Computed values

4H-silicon carbide, vacancy-B pair (V_Si–B_Si) by hybrid DFT (HSE06) (remark: B_Si–v_Si can rearrange into a lower defect; v_Si can rearrange into a lower defect) -> E_bind (EF at midgap, energy cost of separating the pair) -0.06 eV
diamond cubic silicon, O-P pair (Oᵢ–P_Si) by DFT (r2SCAN) -> E_bind (P_Si¹⁺ + Oᵢ⁰ → (P_Si–Oᵢ)¹⁺, energy cost of separating the pair) 0.23 eV
α-alumina [R3̄c], Zn-Ti pair (Zn_Al–Ti_Al) by PBE0 -> E_bind (Ti_Al¹⁺ + Zn_Al¹⁺ → (Ti_Al–Zn_Al)²⁺, energy cost of separating the pair) -0.21 eV, E_bind (Ti_Al¹⁺ + Zn_Al⁰ → (Ti_Al–Zn_Al)¹⁺, energy cost of separating the pair) 0.20 eV, E_bind (Ti_Al¹⁺ + Zn_Al¹⁻ → (Ti_Al–Zn_Al)⁰, energy cost of separating the pair) 0.69 eV, E_bind (Ti_Al⁰ + Zn_Al¹⁻ → (Ti_Al–Zn_Al)¹⁻, energy cost of separating the pair) 0.14 eV, E_bind (Ti_Al¹⁻ + Zn_Al¹⁻ → (Ti_Al–Zn_Al)²⁻, energy cost of separating the pair) -0.44 eV
ordered Hf₀.₅Zr₀.₅O₂ [Pc], H-Al pair (Hᵢ–Al_Zr), compositionally ordered alloy by DFT (r2SCAN) -> E_bind (Al_Zr⁰ + Hᵢ¹⁺ → (Al_Zr–Hᵢ)¹⁺, energy cost of separating the pair) 0.36 eV, E_bind (Al_Zr¹⁻ + Hᵢ¹⁺ → (Al_Zr–Hᵢ)⁰, energy cost of separating the pair) 0.78 eV, E_bind (Al_Zr¹⁻ + Hᵢ¹⁻ → (Al_Zr–Hᵢ)²⁻, energy cost of separating the pair) -0.01 eV
alpha-quartz silica, Na-Mg pair (Naᵢ–Mg_Si) by DFT (r2SCAN) (remark: the host may rearrange around Mg_Si–Na_i(+1); the host may rearrange around Mg_Si(0)) -> E_bind (Mg_Si⁰ + Naᵢ¹⁺ → (Mg_Si–Naᵢ)¹⁺, energy cost of separating the pair) 0.86 eV
bixbyite indium oxide [Ia3̄], Ga-C pair (Ga_In–C_O) by DFT (r2SCAN) (remark: the host may rearrange around C_O(+4)) -> E_bind (C_O⁴⁺ + Ga_In⁰ → (C_O–Ga_In)⁴⁺, energy cost of separating the pair) 1.02 eV
wurtzite zinc oxide, Si-Si pair (Si_Zn–Si_Zn) by hybrid DFT (HSE06) (remark: Si_Zn–Si_Zn(+4) may not be converged) -> E_bind (EF at the VBM, energy cost of separating the pair) -2.23 eV, E_bind (EF at midgap, energy cost of separating the pair) -2.23 eV, E_bind (EF at the CBM, energy cost of separating the pair) -2.23 eV, E_bind (neutral defects, energy cost of separating the pair) -2.23 eV
cubic yttrium oxide [Ia3̄], Zr-Hf pair (Zr_Y–Hf_Y) by PBE0 -> E_bind (Hf_Y¹⁺ + Zr_Y¹⁺ → (Hf_Y–Zr_Y)²⁺, energy cost of separating the pair) -0.30 eV, E_bind (Hf_Y¹⁺ + Zr_Y⁰ → (Hf_Y–Zr_Y)¹⁺, energy cost of separating the pair) 0.01 eV, E_bind (Hf_Y⁰ + Zr_Y⁰ → (Hf_Y–Zr_Y)⁰, energy cost of separating the pair) 0.26 eV, E_bind (Hf_Y⁰ + Zr_Y¹⁻ → (Hf_Y–Zr_Y)¹⁻, energy cost of separating the pair) 0.14 eV